* LaN(100)/InP(100): r²SCAN+rVV10 with HSE06 band edges valence band step from InP to LaN 0.0892 eV, conduction band step from InP to LaN -0.651 eV
* TaRuSb(110)/AlSb(110): r²SCAN+rVV10 with HSE06 band edges valence band step from AlSb to TaRuSb 0.49 eV, conduction band step from AlSb to TaRuSb 0.18 eV
* cubic ZnS(110)/BaMoO4(001): r²SCAN+rVV10 with HSE06 band edges valence band step from BaMoO4 to ZnS 2.50 eV, conduction band step from BaMoO4 to ZnS 0.38 eV